DFT results

Q: What does r2SCAN give for FGdO₂Yb (space group P3̄m1, #164)?
A: The volume of the conventional unit cell is 141.3 Å³ and the number of formula units Z is 2.